Computed values

crystal; symmetry; theory; result
magnesium zinc sulfide Mg4ZnS5; R3m, rhombohedral; HSE06; "conventional cell volume (hexagonal axes) 664.8 Å³; number of formula units Z 3"
Ti6CuTe2; P-62m; PBEsol; "conventional cell volume (9 atoms) 154.1 Å³; volume per atom 17.12 Å³"